Simulation summary

When iron-boron-phosphorus metallic glass (61 at.% Fe, 21 at.% B and 18 at.% P) is calculated with r2SCAN meta-GGA (remark: a learned potential made the glass), the mass density is 6.69 g/cm3.